Computed values

| Compound | Space group | Method | Result |
|---|---|---|---|
| Zr4SnN2S | P-6m2 | r2SCAN meta-GGA | interband contribution to ε_2 at 3 eV 12; interband contribution to ε_2 at 5 eV 7.1 |
| SrNiGe2 | R-3m | r2SCAN meta-GGA | interband contribution to ε_2 at 3 eV 8.9; interband contribution to ε_2 at 5 eV 9.4 |
| La2Pt4AgAs3 | P-4m2 | r2SCAN meta-GGA | interband contribution to ε_2 at 3 eV 13; interband contribution to ε_2 at 5 eV 8.2 |
| Sr3Ru2Sn7 | Cmmm | r2SCAN meta-GGA | interband contribution to ε_2 at 0.5 eV 62; interband contribution to ε_2 at 0.75 eV 40; interband contribution to ε_2 at 1 eV 38; interband contribution to ε_2 at 1.25 eV 27; interband contribution to ε_2 at 1.5 eV 20; interband contribution to ε_2 at 2 eV 11 |
| Ag2GaAl4 | R-3m | r2SCAN meta-GGA | interband contribution to ε_2 at 3 eV 12; interband contribution to ε_2 at 5 eV 2.4 |
| Fe4Rh3 | I4/mmm | r2SCAN meta-GGA | interband contribution to ε_2 at 0.5 eV 43; interband contribution to ε_2 at 0.75 eV 42; interband contribution to ε_2 at 1 eV 40; interband contribution to ε_2 at 1.25 eV 40; interband contribution to ε_2 at 1.5 eV 34; interband contribution to ε_2 at 2 eV 26 |
| Ca3MnAl3Si2 | P-62m | r2SCAN meta-GGA | interband contribution to ε_2 at 0.5 eV 23; interband contribution to ε_2 at 0.75 eV 22; interband contribution to ε_2 at 1 eV 21; interband contribution to ε_2 at 1.25 eV 21; interband contribution to ε_2 at 1.5 eV 24; interband contribution to ε_2 at 2 eV 19 |
| BaPdAl | Pbcm | r2SCAN meta-GGA | interband contribution to ε_2 at 3 eV 8.6; interband contribution to ε_2 at 5 eV 4.8 |
| PtAuSn2 | P-3m1 | r2SCAN meta-GGA | interband contribution to ε_2 at 3 eV 7.8; interband contribution to ε_2 at 5 eV 6.0 |
| HfZrRu2 | P4/mmm | r2SCAN meta-GGA | interband contribution to ε_2 at 3 eV 19; interband contribution to ε_2 at 5 eV 16 |
| ScHf5Zn6 | Immm | r2SCAN meta-GGA | interband contribution to ε_2 at 0.5 eV 15; interband contribution to ε_2 at 0.75 eV 23; interband contribution to ε_2 at 1 eV 30; interband contribution to ε_2 at 1.25 eV 27; interband contribution to ε_2 at 1.5 eV 30; interband contribution to ε_2 at 2 eV 25 |
| Ni4Pt5Zn | P4/mmm | r2SCAN meta-GGA | interband contribution to ε_2 at 3 eV 12; interband contribution to ε_2 at 5 eV 5.6 |